{"formula": "beryllium zinc oxide BeZn5O6", "sg": "No. 157", "xc": "MACE-MPA-0 (machine-learned potential)", "volume of the unit cell [Å³]": 136.2, "number of formula units Z": 1}
{"formula": "GeHfO8SiZr", "sg": "No. 82", "xc": "SevenNet-0 (machine-learned potential)", "volume of the unit cell (24 atoms) [Å³]": 248.2, "volume per atom [Å³]": 10.34}
{"formula": "gallium aluminum phosphide Ga3Al2P5", "sg": "No. 119", "xc": "PET-OMat-S (machine-learned potential)", "volume of the unit cell [Å³]": 417.5, "number of atoms in the cell": 20, "volume per atom [Å³]": 20.87}
{"formula": "HgReO3", "sg": "P4/nmm", "xc": "r²SCAN+rVV10", "volume of the unit cell [Å³]": 633.6, "number of atoms in the cell": 40}
{"formula": "cadmium zinc telluride CdZnTe2", "sg": "No. 166", "xc": "SevenNet-0 (machine-learned potential)", "volume of the unit cell (hexagonal axes) [Å³]": 317.3, "number of formula units Z": 3}
{"formula": "Be2(BO3)Cl", "sg": "R-3c", "xc": "r2SCAN meta-GGA", "volume of the unit cell (hexagonal axes) [Å³]": 529.2, "number of atoms in the cell": 42}
{"formula": "CrIr5", "sg": "Amm2", "xc": "DFT (PBEsol)", "volume of the unit cell (Z = 2) [Å³]": 163.5}
{"formula": "BaO6SrTiZr", "sg": "No. 47", "xc": "CHGNet 0.3.0 (machine-learned potential)", "volume of the unit cell (10 atoms) [Å³]": 138.7}
{"formula": "Ag2AlF5", "sg": "I4mm", "xc": "rev-vdW-DF2", "remark": "doubtful", "volume of the unit cell [Å³]": 239.2, "number of formula units Z": 2}
{"formula": "strontium zirconium titanium oxide Sr2ZrTiO6", "sg": "No. 99", "xc": "DFT (PBEsol)", "volume of the unit cell [Å³]": 130.2, "number of formula units Z": 1}
{"formula": "As2OS2", "sg": "P1", "xc": "r²SCAN+D3(BJ)", "volume of the unit cell [Å³]": 206.8, "number of formula units Z": 2}
{"formula": "α-BeBr2", "xc": "r²SCAN0", "volume of the unit cell [Å³]": 348.7, "number of atoms in the cell": 12, "volume per atom [Å³]": 29.06}
{"formula": "Y2Pt2In", "sg": "Immm", "xc": "r2SCAN meta-GGA", "volume of the unit cell [Å³]": 219.6, "number of atoms in the cell": 10}
{"formula": "tetragonal Rb2TeI6", "sg": "P4/mnc", "xc": "r²SCAN+rVV10", "volume of the unit cell (Z = 2) [Å³]": 766.8}
{"formula": "CaCd2GeSi", "sg": "No. 107", "xc": "BLYP", "volume of the unit cell (10 atoms) [Å³]": 245.8}
{"formula": "Br5IRb6", "sg": "No. 12", "xc": "PET-MAD-S 1.6 (machine-learned potential)", "volume of the unit cell [Å³]": 886.2, "number of formula units Z": 2}
{"formula": "Sc2Se2Te", "sg": "No. 71", "xc": "r2SCAN meta-GGA", "volume of the unit cell [Å³]": 270.4, "number of formula units Z": 2}
{"formula": "GeP", "sg": "C2/m", "xc": "r2SCAN meta-GGA", "volume of the unit cell [Å³]": 1067, "number of atoms in the cell": 40}
{"formula": "A15 AuTa3", "xc": "r2SCAN meta-GGA", "volume of the unit cell (Z = 2) [Å³]": 141.4}
{"formula": "tungsten titanium carbide WTi3C4", "sg": "No. 139", "xc": "mBEEF", "volume of the unit cell (Z = 2) [Å³]": 159.9, "volume per atom [Å³]": 9.992}
{"formula": "copper mercury tin telluride Cu2HgSnTe4", "sg": "No. 33", "xc": "r²SCAN+rVV10", "volume of the unit cell [Å³]": 955.2, "number of formula units Z": 4, "volume per atom [Å³]": 29.85}
{"formula": "lithium iron vanadium oxide Li4Fe3VO8", "sg": "No. 1", "xc": "r²SCAN+U", "volume of the unit cell [Å³]": 179.4, "number of formula units Z": 1}
{"formula": "rock-salt HfN", "xc": "AM05", "volume of the unit cell [Å³]": 90.79, "number of formula units Z": 4, "volume per atom [Å³]": 11.35}
{"formula": "SeSr4Te3", "sg": "No. 65", "xc": "mBEEF", "volume of the unit cell [Å³]": 586.5, "number of atoms in the cell": 16}